DFT results

When holes in the valence band of BPSe₄ [I4̄, #82] is calculated with HSE06 + spin-orbit coupling, the S at carrier concentration 1e+18 cm⁻³ and T = 600 K is 507 μV/K, the S at carrier concentration 1e+19 cm⁻³ and T = 600 K is 312 μV/K, the S at carrier concentration 1e+20 cm⁻³ and T = 600 K is 146 μV/K and the S at carrier concentration 1e+21 cm⁻³ and T = 600 K is 95 μV/K.